Ta2VMoC2 (P3m1), W at the vanadium position, 1/4 substitution | r²SCAN | unit cell dimension a: 3.060 Å | c lattice constant: 9.497 Å | mean dopant–neighbour distance over the 3 closest atoms: 2.107 Å | change in cell volume per atom: 0.714 %
MgPb2SnS4 (P2/m), -1.2% uniaxial strain along [100] | r²SCAN | unit cell dimension a: 6.947 Å | lattice constant b: 4.063 Å | c lattice constant: 7.126 Å | crystal density: 5.991 g/cm^3 | ⟨d_NN⟩: 2.796 Å | shortest center-to-vertex distance in the Mg coordination polyhedron: 2.704 Å
Li3Tl (Fm-3m), at 3 GPa | r²SCAN | unit cell dimension a: 6.427 Å | crystal density: 5.635 g/cm^3 | ⟨d_NN⟩: 2.783 Å; vs measured: Li3Tl (Fe3Al type (D0_3), Fm-3m) at ambient pressure: a = 6.671 Å
VCrB2 (Amm2) | r²SCAN | unit cell dimension a: 2.927 Å | lattice constant b: 2.970 Å | c lattice constant: 7.891 Å
HfFeAl5 (P4/mmm), (110) in-plane biaxial strain of -1.2% | r²SCAN | unit cell dimension a: 4.074 Å | c lattice constant: 6.570 Å | crystal density: 5.624 g/cm^3 | ⟨d_NN⟩: 2.528 Å | shortest center-to-vertex distance in the Al coordination polyhedron: 2.399 Å | largest Al–ligand distance in the first coordination shell: 2.910 Å
disodium sulfite (P-3) | vdW-DF3-opt2 | unit cell dimension a: 5.463 Å | c lattice constant: 6.057 Å; vs measured: a = 5.451, c = 6.152 Å (hexagonal)
CaPt3Si (I4mm) | r²SCAN | unit cell dimension a: 4.053 Å | c lattice constant: 10.83 Å | crystal density: 12.20 g/cm^3 | ⟨d_NN⟩: 2.447 Å
alpha-cristobalite SiO2 (P41212) | PBEsol | unit cell dimension a: 5.046 Å | c lattice constant: 7.036 Å | crystal density: 2.227 g/cm^3 | ⟨d_NN⟩: 1.620 Å; vs measured: a = 4.973, c = 6.95 Å (low-cristobalite, X-ray diffraction), density 2.3 g/cm³ (cristobalite, listed as specific gravity)
Pb2SnHg2Se5 (I4mm) | r²SCAN | unit cell dimension a: 4.239 Å | c lattice constant: 29.79 Å | crystal density: 8.245 g/cm^3 | ⟨d_NN⟩: 2.905 Å
Sn4GeS4Se6 (P3m1) | HSE06+D3 | unit cell dimension a: 3.700 Å | c lattice constant: 31.08 Å | crystal density: 5.179 g/cm^3 | ⟨d_NN⟩: 2.602 Å
Cu5In (P2/m) | r²SCAN (remark: doubtful: the k-mesh, or the interpolation on it, may be too coarse) | unit cell dimension a: 3.837 Å | c lattice constant: 5.661 Å
C3H9ISn (P2_1/m), under 4.5 GPa pressure | r²SCAN+D3(BJ) (remark: doubtful: the cells may differ in a second way, such as a distortion that only some of them made, so their differences needn't come from the stated change) | unit cell dimension a: 6.054 Å | lattice constant b: 7.368 Å | c lattice constant: 6.360 Å | shortest center-to-vertex distance in the I coordination polyhedron: 2.801 Å | largest I–ligand distance in the first coordination shell: 3.366 Å